GGA-PBE run on RuAgCu2 in P3m1 finished: volume = 14.0 Å³ per atom
HSE06+D3 run on CaI2 in P-3m1, No. 164 finished: volume = 38.1 Å³ per atom